DFT results

Compound & Space group & Theory & Result \\
\hline
LaWO$_3$ & Pnma & r²SCAN+U & cell volume 270.0 Å³; number of formula units Z 4; volume per atom 13.50 Å³ \\
Ag$_2$In$_2$SeTe$_3$ & C2 & GGA-PBEsol & volume of the conventional unit cell 500.9 Å³; number of formula units Z 2; volume per atom 31.31 Å³ \\
K$_3$TeO$_3$F$_3$ & R3 & GAM & cell volume V (hexagonal axes, 30 atoms) 536.0 Å³ \\
Hf4GaSi & P4/mcc & r²SCAN & cell volume (12 atoms) 228.0 Å³ \\
Pd$_{14}$CuAg & Amm2 & r²SCAN & unit cell volume (Z = 2) 477.4 Å³ \\
InGaSb$_2$ & P3m1 & BLYP+D3 & conventional cell volume 135.8 Å³; number of atoms in the cell 4; volume per atom 33.94 Å³ \\
MoPBr & P$\bar{6}$m2 & optB88-vdW & unit-cell volume 115.0 Å³; number of atoms in the cell 6 \\
Ta$_2$Nb$_2$AsBi$_3$ & Pmm2 & PET-OMat-S (machine-learned potential) & volume of the unit cell 176.3 Å³; number of atoms in the cell 8 \\
Ga & Cmce & GGA-PBEsol & cell volume 152.4 Å³; number of atoms in the cell 8; volume per atom 19.05 Å³ \\
Ag2Al3 & P-3m1 & EAM (force field) & volume of the conventional unit cell 96.56 Å³; number of atoms in the cell 5 \\
Ac$_3$Au$_3$Sb$_4$ & I$\bar{4}$3d & r²SCAN & cell volume 1142 Å³; number of atoms in the cell 40 \\
half-Heusler TiPtSn & - & r²SCAN & conventional cell volume 237.7 Å³; number of atoms in the cell 12 \\